Within DFT (r2SCAN), hexagonal Y5Sn4 in P63/mcm is found to have a crystallographic density Dx of 6.14 g/cm^3, a decomposition energy (negative if stable) of 70 meV atom⁻¹, an atomisation energy per atom of 4.56 eV per atom and a total DOS at the Fermi energy of 0.55 per eV per atom.
Within r2SCAN+rVV10, Si0.68Al0.18P0.14O1.98 glass (remark: a learned potential made the glass) is found to have a mass density ρm of 2.30 g/cm^3.